Task: estimate the r2SCAN result for Ge3O12Sr3Y2 garnet.
Answer: mean Bader atomic volume of strontium 16.3 Å³, mean Bader atomic volume of yttrium 12.2 Å³, mean Bader atomic volume of germanium 8.1 Å³ and mean Bader atomic volume of oxygen 15.3 Å³

Q: What does r2SCAN give for Gd2O7Si2 in #14?
A: The mean Bader atomic volume of gadolinium is 14.2 Å³, the mean Bader atomic volume of silicon is 2.7 Å³ and the mean Bader atomic volume of oxygen is 13.8 Å³.

Q: What does r2SCAN give for Ba2BiO6Sr in #14?
A: The mean Bader atomic volume of barium is 24.6 Å³, the mean Bader atomic volume of strontium is 16.0 Å³, the mean Bader atomic volume of bismuth is 12.3 Å³ and the mean Bader atomic volume of oxygen is 15.9 Å³.

Task: estimate the r2SCAN result for C2NaO6Rb3 in #164.
Answer: mean Bader atomic volume of rubidium 25.6 Å³, mean Bader atomic volume of sodium 9.0 Å³, mean Bader atomic volume of carbon 3.4 Å³ and mean Bader atomic volume of oxygen 17.2 Å³

Task: estimate the r²SCAN+U+rVV10 result for K3Cr2Cl7 in I4/mmm.
Answer: mean Bader atomic volume of potassium 21.7 Å³, mean Bader atomic volume of chromium 10.7 Å³ and mean Bader atomic volume of chlorine 30.5 Å³

Q: What does r2SCAN give for Ir4NbSi3Y2 in #115?
A: The mean Bader atomic volume of yttrium is 14.5 Å³, the mean Bader atomic volume of niobium is 14.0 Å³, the mean Bader atomic volume of iridium is 23.6 Å³ and the mean Bader atomic volume of silicon is 11.9 Å³.

Task: estimate the r2SCAN result for Al2TaW in #6.
Answer: mean Bader atomic volume of tantalum 18.0 Å³, mean Bader atomic volume of tungsten 23.0 Å³ and mean Bader atomic volume of aluminum 11.2 Å³

Q: What does r²SCAN+rVV10 give for RbSTl in #156?
A: The mean Bader atomic volume of rubidium is 29.7 Å³, the mean Bader atomic volume of thallium is 37.0 Å³ and the mean Bader atomic volume of sulfur is 33.1 Å³.

Task: estimate the r²SCAN+rVV10 result for B2Bi2O7Sr in #176.
Answer: mean Bader atomic volume of strontium 15.7 Å³, mean Bader atomic volume of bismuth 18.0 Å³, mean Bader atomic volume of boron 1.6 Å³ and mean Bader atomic volume of oxygen 14.1 Å³

Q: What does r2SCAN give for Y2NiRh3As4 in P-4m2?
A: The mean Bader atomic volume of yttrium is 15.5 Å³, the mean Bader atomic volume of nickel is 13.8 Å³, the mean Bader atomic volume of rhodium is 18.8 Å³ and the mean Bader atomic volume of arsenic is 18.2 Å³.

Task: estimate the r2SCAN result for Ir7Zn in #225.
Answer: mean Bader atomic volume of iridium 14.8 Å³ and mean Bader atomic volume of zinc 9.1 Å³

Task: estimate the r²SCAN+U result for AlMnO6Te in #15.
Answer: mean Bader atomic volume of manganese 8.4 Å³, mean Bader atomic volume of aluminum 3.1 Å³, mean Bader atomic volume of tellurium 8.3 Å³ and mean Bader atomic volume of oxygen 12.2 Å³

Task: estimate the r²SCAN+U result for CoK2N6NaO12 in #202.
Answer: mean Bader atomic volume of potassium 18.7 Å³, mean Bader atomic volume of sodium 9.1 Å³, mean Bader atomic volume of cobalt 7.9 Å³, mean Bader atomic volume of nitrogen 6.8 Å³ and mean Bader atomic volume of oxygen 14.1 Å³

Q: What does r2SCAN give for Mo5W in #12?
A: The mean Bader atomic volume of tungsten is 16.8 Å³ and the mean Bader atomic volume of molybdenum is 15.5 Å³.

Q: What does r2SCAN give for B3H12KN2 in #63?
A: The mean Bader atomic volume of potassium is 21.4 Å³, the mean Bader atomic volume of boron is 2.9 Å³, the mean Bader atomic volume of nitrogen is 13.9 Å³ and the mean Bader atomic volume of hydrogen is 9.0 Å³.

Q: What does r2SCAN give for YSeS in Immm?
A: The mean Bader atomic volume of yttrium is 14.6 Å³, the mean Bader atomic volume of selenium is 29.2 Å³ and the mean Bader atomic volume of sulfur is 28.1 Å³.